First-principles data

RbCoTc2O8 [P-3]
functional: HSE06 hybrid DFT
calculated electronic band gap: 0.14 eV

cubic ThN(100) on a cubic Mg₃NF₃(100) substrate
functional: r²SCAN+rVV10
shortest film–substrate distance: 2.30 Å
interface dipole: 0.70 eV

Sc₄Mn₂Zn₃C₃ [C2/c, monoclinic]
functional: r2SCAN meta-GGA
magnetic moment per atom: 0.00 μB per atom

Co(0001)/NaCl(001) (rock salt type) interface
functional: r²SCAN+rVV10
remark: this method failed a lab check: a work of adhesion's change between two substrates
work of separation (WoS): 0.43 J m-2
work of adhesion (limited to the metal's work of cohesion): 0.43 J m-2
Young contact angle θY: 146 °

Ca₃IrIn₃Ge₂ [P6̄2m, hexagonal]
functional: r2SCAN meta-GGA
cell volume per atom: 22.8 Å^3/atom

InMoF₆ [R3̄, rhombohedral]
functional: r²SCAN+U
E_form: -2.81 eV atom⁻¹

BaAuSbTe₃ [P2₁/m, monoclinic], (101̄) slab, outermost layer Ba, subsurface Te, from the bulk band edges
functional: r²SCAN+rVV10
surface ionisation energy: 2.99 eV

KVO(AsO₄) [Pna2₁, orthorhombic]
functional: r²SCAN+U
NN As–O separation: 1.67 Å
NN V–O separation: 1.67 Å
NN K–O separation: 2.66 Å

orthorhombic CaSO₄(100) on an orthorhombic Ag₃PS₄(100) substrate
functional: r²SCAN+rVV10
work of interfacial separation: 0.425 J m-2
shortest film–substrate distance: 2.49 Å
interface dipole: -0.188 eV

monoclinic V₂O₅(001)/cubic PbF₂(111)
functional: r²SCAN+rVV10 with HSE06 band edges
Ev(V₂O₅) - Ev(PbF₂): -1.79 eV
Ec(V₂O₅) - Ec(PbF₂): -4.39 eV

Y₃CoIn₃Ge₂ [P6̄2m, hexagonal]
functional: r2SCAN meta-GGA
principal EFG component Vzz at the In site: -13.6 ×10²¹ V/m²
quadrupole asymmetry parameter for indium: 0.10
abs(CQ) for In: 254 MHz
frequency of the uppermost In NQR line: 42.3 MHz
principal EFG component Vzz at the Ge site: -9.58 ×10²¹ V/m²
quadrupole asymmetry parameter for germanium: 0.00

MgCoIO₆ [P312, trigonal]
functional: r2SCAN meta-GGA
cell volume per atom: 10.5 Å^3/atom